formula & symmetry & theory & energy above hull [meV/atom] & cohesive energy [eV/atom] & states at Fermi level [per eV per atom] & unenhanced Sommerfeld coefficient [mJ/(mol K²)] & density [g/cm³] & formation energy with spin-orbit coupling [eV/atom] \\
\hline
Hf3Mn2Fe & P4/mmm & r2SCAN meta-GGA & 113 & 5.08 & 0.76 & 10.68 & 11.68 & -0.058 \\